DFT results

DFT (LDA) run on HfIrCoAl (space group F-43m) finished: cell volume = 226.2 Å³, number of formula units Z = 4